When Ca6VO8 [I4/mmm] is calculated with r2SCAN+U, the ρ is 3.36 g/cc.